DFT results

Formula & Symmetry & Method & Remark & Result \\
\hline
hexagonal AsC$_{2}$GaW$_{4}$ & No. 187 & DFT (PBEsol) & doubtful: the cell is unstable against strain in DFT & elastic tensor component C$_{11}$ 345.3 GPa; elastic tensor component C$_{12}$ 134.0 GPa; elastic tensor component C$_{13}$ 209.3 GPa; elastic tensor component C$_{33}$ 351.0 GPa; elastic tensor component C$_{44}$ -47.72 GPa \\
TiFePtNi & P4mm & MACE-MPA-0 (machine-learned potential) & - & elastic tensor component C$_{11}$ 183.1 GPa; elastic tensor component C$_{12}$ 224.4 GPa; elastic tensor component C$_{13}$ 134.2 GPa; elastic tensor component C$_{33}$ 275.8 GPa; elastic tensor component C$_{44}$ 74.50 GPa \\
tetragonal ordered W$_{1.5}$Mo$_{0.5}$Ru & No. 123 & DFT (PBEsol) & doubtful: the cell is unstable against strain in DFT & elastic tensor component C$_{11}$ 268.8 GPa; elastic tensor component C$_{12}$ 397.4 GPa; elastic tensor component C$_{13}$ 259.5 GPa; elastic tensor component C$_{33}$ 426.8 GPa; elastic tensor component C$_{44}$ 123.2 GPa \\
Ga7N2P2Sb3 & R3m & PET-OMat-S (machine-learned potential) & - & elastic tensor component C$_{11}$ 53.34 GPa; elastic tensor component C$_{12}$ 63.33 GPa; elastic tensor component C$_{13}$ 45.41 GPa; elastic tensor component C$_{33}$ 123.3 GPa; elastic tensor component C$_{44}$ 20.78 GPa \\
rhombohedral Pb$_{3}$Se$_{3}$SnTe & No. 160 & MACE-MPA-0 (machine-learned potential) & - & elastic tensor component C$_{11}$ 41.05 GPa; elastic tensor component C$_{12}$ 38.82 GPa; elastic tensor component C$_{13}$ 6.01 GPa; elastic tensor component C$_{33}$ 25.57 GPa; elastic tensor component C$_{44}$ 10.41 GPa \\
hexagonal Cu$_{2}$LaSn$_{3}$ & No. 191 & HSEsol & - & elastic tensor component C$_{11}$ 103.3 GPa; elastic tensor component C$_{12}$ 65.82 GPa; elastic tensor component C$_{13}$ 45.37 GPa; elastic tensor component C$_{33}$ 156.0 GPa; elastic tensor component C$_{44}$ -1.03 GPa \\
Fe2P & P-62m & PBE+U & in the listed cell's axes, as a mean over any domains of the calculated Amm2 structure & elastic tensor component C$_{11}$ 156 GPa; elastic tensor component C$_{12}$ 37.9 GPa; elastic tensor component C$_{13}$ 48.9 GPa; elastic tensor component C$_{33}$ 135 GPa; elastic tensor component C$_{44}$ 51.5 GPa; elastic tensor component C$_{66}$ 59.2 GPa \\
cubic AlPtRuTi & No. 216 & DFT-LDA & doubtful: the cell is unstable against strain in DFT & elastic tensor component C$_{11}$ 148.4 GPa; elastic tensor component C$_{12}$ 275.4 GPa; elastic tensor component C$_{44}$ 101.4 GPa \\
TiRhCu & I4mm & PET-OMat-S (machine-learned potential) & doubtful: the cell is unstable against strain in DFT & elastic tensor component C$_{11}$ 162.3 GPa; elastic tensor component C$_{12}$ 189.3 GPa; elastic tensor component C$_{13}$ 126.8 GPa; elastic tensor component C$_{33}$ 227.5 GPa; elastic tensor component C$_{44}$ 76.56 GPa \\
rhombohedral O$_{8}$PbSe$_{2}$Tl$_{2}$ & No. 166 & SevenNet-l3i5 (machine-learned potential) & - & elastic tensor component C$_{11}$ 32.65 GPa; elastic tensor component C$_{12}$ 34.82 GPa; elastic tensor component C$_{13}$ 10.78 GPa; elastic tensor component C$_{33}$ 21.72 GPa; elastic tensor component C$_{44}$ 5.43 GPa \\
LaScCu2O2Te2 & P4mm & MACE-MPA-0 (machine-learned potential) & doubtful: the cell is unstable against strain in DFT & elastic tensor component C$_{11}$ 126.2 GPa; elastic tensor component C$_{12}$ 34.65 GPa; elastic tensor component C$_{13}$ 41.32 GPa; elastic tensor component C$_{33}$ 79.57 GPa; elastic tensor component C$_{44}$ -48.37 GPa \\
rhombohedral Bi$_{2}$MnTe$_{4}$ & No. 166 & revPBE & it relaxed far from the starting structure; from a calculation that gave no moduli & elastic tensor component C$_{11}$ 39.9 GPa; elastic tensor component C$_{12}$ 11.5 GPa; elastic tensor component C$_{13}$ 0.1 GPa; elastic tensor component C$_{33}$ 0.5 GPa; elastic tensor component C$_{44}$ 0.1 GPa; elastic tensor component C$_{66}$ 14.2 GPa \\
tetragonal AgF$_{8}$LaMg$_{2}$ & No. 139 & DFT (PBEsol) & doubtful: the cell is unstable against strain in DFT & elastic tensor component C$_{11}$ 160.2 GPa; elastic tensor component C$_{12}$ 30.55 GPa; elastic tensor component C$_{13}$ 61.83 GPa; elastic tensor component C$_{33}$ 224.1 GPa; elastic tensor component C$_{44}$ -90.10 GPa \\
rhombohedral C$_{3}$Ta$_{2}$WZr & No. 160 & PET-OMat-S (machine-learned potential) & - & elastic tensor component C$_{11}$ 441.7 GPa; elastic tensor component C$_{12}$ 150.6 GPa; elastic tensor component C$_{13}$ 168.2 GPa; elastic tensor component C$_{33}$ 446.0 GPa; elastic tensor component C$_{44}$ -9.05 GPa \\
rhombohedral Cl$_{6}$In$_{2}$LaRb & No. 146 & SevenNet-l3i5 (machine-learned potential) & - & elastic tensor component C$_{11}$ 7.79 GPa; elastic tensor component C$_{12}$ 8.31 GPa; elastic tensor component C$_{13}$ 1.69 GPa; elastic tensor component C$_{33}$ 4.11 GPa; elastic tensor component C$_{44}$ 3.23 GPa \\
LiCuSe & P-6m2 & SevenNet-l3i5 (machine-learned potential) & - & elastic tensor component C$_{11}$ 63.14 GPa; elastic tensor component C$_{12}$ 182.5 GPa; elastic tensor component C$_{13}$ 9.88 GPa; elastic tensor component C$_{33}$ 47.66 GPa; elastic tensor component C$_{44}$ -1.12 GPa \\
cubic Eu & No. 229 & r2SCAN0 & in the listed cell's axes, as a mean over any domains of the calculated Cmme structure & elastic tensor component C$_{11}$ 21.4 GPa; elastic tensor component C$_{12}$ 9.37 GPa; elastic tensor component C$_{13}$ 9.37 GPa; elastic tensor component C$_{33}$ 21.4 GPa; elastic tensor component C$_{44}$ 16.8 GPa; elastic tensor component C$_{66}$ 16.8 GPa \\
tetragonal BLiN$_{2}$Na$_{2}$ & No. 139 & DFT (PBEsol) & doubtful: the cell is unstable against strain in DFT & elastic tensor component C$_{11}$ 81.54 GPa; elastic tensor component C$_{12}$ 15.38 GPa; elastic tensor component C$_{13}$ 38.12 GPa; elastic tensor component C$_{33}$ 163.0 GPa; elastic tensor component C$_{44}$ -135.1 GPa \\